Crystal, Symmetry, Functional, Remark, Result
HfSe2Sn2Te6Ti, P1, rVV10, doubtful: it relaxed to a cell whose proportions differ from the given one's by over 8%, cell volume V 366.3 Å³; number of formula units Z 1
Rh3ScY2, P4/mmm, DFT-r2SCAN, -, unit cell volume 112.7 Å³; number of atoms in the cell 6
AgAlTe2, I-42d, DFT-PBEsol, -, unit-cell volume 476.6 Å³; number of formula units Z 4; volume per atom 29.79 Å³
Cu2AlGaI8, C2, Hartree-Fock, -, unit cell volume 1227 Å³; number of formula units Z 2; volume per atom 51.13 Å³
La2Pd4Cu3, Cmce, DFT-r2SCAN, -, conventional cell volume 646.2 Å³; number of atoms in the cell 36
Al2H4O9Si2, P1, r2SCAN+D4, -, volume of the unit cell 162.4 Å³; number of formula units Z 1; volume per atom 9.550 Å³
Al2AsB2N3, Cmm2, r2SCAN+D4, -, cell volume V 163.9 Å³; number of atoms in the cell 16
SrGaO, C2/m, DFT-r2SCAN, -, volume of the conventional unit cell 477.8 Å³; number of atoms in the cell 24
FeNiTe, P-3m1, DFT (LDA), -, volume of the unit cell 98.80 Å³; number of formula units Z 2
CoFeNi2P2, P2_1/m, DFT-r2SCAN, -, volume of the unit cell 130.0 Å³; number of formula units Z 2
CoITe, Pmmn, r2SCAN+rVV10, -, unit cell volume 157.6 Å³; number of formula units Z 2
HgMg5S4Se2, P3m1, WC, -, unit cell volume (12 atoms) 296.2 Å³
CsPrS2, R-3m, r2SCAN+rVV10, -, unit-cell volume (hexagonal axes) 377.4 Å³; number of formula units Z 3
Sc4C2SbH2, P6_3/mmc, DFT-r2SCAN, -, unit cell volume 251.5 Å³; number of formula units Z 2
MnAu2Ag, I-4m2, SevenNet-l3i5 (machine-learned potential), -, unit-cell volume (Z = 2) 138.1 Å³
Pb2SeTe, R-3m, DFT-PBEsol, -, "unit cell volume (hexagonal axes, 12 atoms) 369.6 Å³; volume per atom 30.80 Å³"
CrSe8Ti3, P-3m1, rev-vdW-DF2, -, cell volume V (12 atoms) 253.0 Å³
Ba3I2O4Si, C2/c, DFT-PBE, -, unit-cell volume (Z = 4) 1080 Å³
Cl2CuNa3Se, P4/nmm, r2SCAN+rVV10, -, unit cell volume 286.2 Å³; number of formula units Z 2
GdInS4Sr2, I4/mmm, DFT-PBE, -, unit cell volume 429.6 Å³; number of formula units Z 2
InSe2, C2/m, r2SCAN+rVV10, -, unit cell volume (Z = 4) 313.3 Å³
AgPtSn6, R-3, DFT-r2SCAN, -, volume of the unit cell (hexagonal axes) 604.8 Å³; number of formula units Z 3; volume per atom 25.20 Å³
As2KRbZn2, P-3m1, r2SCAN+rVV10, -, unit cell volume 160.4 Å³; number of formula units Z 1
BaP2Re2, I4/mmm, DFT-r2SCAN, -, volume of the unit cell (10 atoms) 204.5 Å³; volume per atom 20.45 Å³